Crystal, Space group, Functional, Result
RhAsS, P2_13, r2SCAN, high-frequency edge of the phonon DOS 390 cm^-1; arithmetic mean of the phonon frequencies 250 cm^-1; Debye temperature from the mean phonon frequency 479 K; widest gap in the phonon density of states 25 cm^-1; energy of zero-point lattice vibrations 46.4 meV atom⁻¹; specific heat capacity at constant volume c_V (T = 298 K) 0.313 J g⁻¹ K⁻¹
Cu2ZnGeSe2S2, Pmn2_1, r2SCAN, high-frequency edge of the phonon DOS 374 cm^-1; highest Γ-point LO phonon wavenumber 374 cm^-1; arithmetic mean of the phonon frequencies 182 cm^-1; Debye temperature from the mean phonon frequency 348 K; widest gap in the phonon density of states 26 cm^-1; energy of zero-point lattice vibrations 33.8 meV atom⁻¹